compound & symmetry & method & result \\
\hline
Ru₄ZrGe₃ & Im-3m, #229 & HSEsol & unit cell volume 222.0 Å³; number of atoms in the cell 16 \\
Cd3Zn2S5 & I-4m2 & MACE-MPA-0 (machine-learned potential) & unit cell volume 473.4 Å³; number of atoms in the cell 20 \\
TiWO₂(PO₄)₂ & P1, #1 & r2SCAN+rVV10 & unit-cell volume (Z = 1) 165.5 Å³; volume per atom 11.82 Å³ \\
MgZrRuRh & P-43m & r2SCAN meta-GGA & unit cell volume (16 atoms) 258.2 Å³ \\
BaSnTi₂O₆ & P4mm, #99 & DFT (PBE) & unit cell volume 138.5 Å³; number of atoms in the cell 10 \\
K3NaMo2O8 & P-3m1 & r2SCAN+rVV10 & unit cell volume 230.3 Å³; number of formula units Z 1 \\
SrRh₂Sn₂ & P4/nmm, #129 & r2SCAN meta-GGA & unit-cell volume (Z = 2) 221.6 Å³; volume per atom 22.16 Å³ \\
Ta₄RhIn & I422, #97 & HSE12s & cell volume V 216.0 Å³; number of formula units Z 2 \\